| Compound | Symmetry | Functional | Cv(50 K) [J/(mol K)] | Cv(100 K) [J/(mol K)] | Cv(200 K) [J/(mol K)] | Cv(298 K) [J/(mol K)] | Cv(600 K) [J/(mol K)] | Cv(1000 K) [J/(mol K)] |
|---|---|---|---|---|---|---|---|---|
| LiPbP3O9 | P-1 | DFT (r2SCAN) | 49 | 102 | 179 | 227 | 300 | 328 |
| SrCa2Te3 | Immm | r²SCAN+rVV10 | 69.0 | 117.6 | 140.4 | 145.2 | 148.8 | 149.4 |